Crystal	Symmetry	Theory	B0 [GPa]
Rh3Ni3Ag2Al8	P4/mmm	PET-OMat-S (machine-learned potential)	148